{"compound": "TaMnRu₆", "space_group": "P4/mmm", "method": "PBEsol+DMFT", "coefficient of the T-linear term in the electronic heat capacity [mJ/(mol K²)]": 36.120}
{"compound": "Sr₂Ir₄InSn₃", "space_group": "P4̄m2", "method": "r2SCAN meta-GGA", "distance to the convex hull [meV per atom]": 0.0, "cohesive energy [eV atom⁻¹]": 4.93, "density of states at the Fermi level [per eV per atom]": 0.43, "bare Sommerfeld coefficient [mJ/(mol K²)]": 10.1, "calculated density [g cm⁻³]": 10.58, "formation energy E_f calculated with spin–orbit coupling (SOC) [eV atom⁻¹]": -0.484}
{"compound": "RuCuZn₂", "space_group": "P4₂/mmc", "method": "PBEsol+DMFT", "coefficient of the T-linear term in the electronic heat capacity [mJ/(mol K²)]": 8.128}
{"compound": "Ti₉Cr₄Ni", "space_group": "P6₃/mmc", "method": "r2SCAN meta-GGA", "distance to the convex hull [meV per atom]": 57, "cohesive energy [eV atom⁻¹]": 4.34, "density of states at the Fermi level [per eV per atom]": 0.95, "bare Sommerfeld coefficient [mJ/(mol K²)]": 31.2, "calculated density [g cm⁻³]": 5.30}